* rock-salt NbC (Fm-3m): HSE volume of the conventional unit cell (8 atoms) 88.27 Å³
* SnGe<sub>5</sub>Se<sub>5</sub>Te (P3m1): GGA-PBEsol volume of the conventional unit cell 277.5 Å³, number of formula units Z 1
* ScVB<sub>3</sub> (Cmcm): r²SCAN volume of the conventional unit cell (Z = 4) 207.2 Å³, volume per atom 10.36 Å³
* CuO (P4/nmm): rev-vdW-DF2 volume of the conventional unit cell 47.27 Å³, number of atoms in the cell 4, volume per atom 11.82 Å³
* AlB2-type ScB2 (P6/mmm): TM volume of the conventional unit cell (Z = 1) 29.79 Å³
* Hf<sub>3</sub>SiN<sub>4</sub> (Pm-3m): GGA-PBEsol volume of the conventional unit cell 90.35 Å³, number of formula units Z 1
* YPb<sub>3</sub> (Pm-3m): r²SCAN volume of the conventional unit cell (Z = 1) 114.8 Å³, volume per atom 28.70 Å³
* CuSO4 (F-43m): GGA-PBE volume of the conventional unit cell 494.7 Å³, number of formula units Z 4, volume per atom 20.61 Å³
* Sr<sub>3</sub>YTiO<sub>6</sub> (R-3c): r2SCANh volume of the conventional unit cell (hexagonal axes) 948.4 Å³, number of formula units Z 6, volume per atom 14.37 Å³
* C<sub>6</sub>H<sub>2</sub>F<sub>4</sub> (P2<sub>1</sub>/c): PET-OMat-S+D3(BJ) (machine-learned potential) (remark: doubtful: it relaxed to a cell whose proportions differ from the given one's by over 8%) volume of the conventional unit cell 280.6 Å³, number of atoms in the cell 24, volume per atom 11.69 Å³
* Pt<sub>2</sub>B (Pnnm): PET-OMat-S (machine-learned potential) volume of the conventional unit cell 79.87 Å³, number of formula units Z 2
* HgCd<sub>3</sub>Se<sub>4</sub> (P-4m2): r2SCAN+rVV10 volume of the conventional unit cell 228.4 Å³, number of atoms in the cell 8
* Ir<sub>3</sub>Se<sub>2</sub>Br<sub>5</sub> (P3): r2SCAN+D4 volume of the conventional unit cell 489.6 Å³, number of atoms in the cell 20
* Ba<sub>3</sub>Pb<sub>4</sub>Ge<sub>2</sub> (P-3m1): r²SCAN volume of the conventional unit cell (9 atoms) 313.8 Å³
* Cu<sub>2</sub>PdSn (P4/mmm): PET-OMAD-S (machine-learned potential) volume of the conventional unit cell 57.76 Å³, number of formula units Z 1
* Al<sub>2</sub>SSe<sub>2</sub> (Immm): r²SCAN volume of the conventional unit cell 198.7 Å³, number of atoms in the cell 10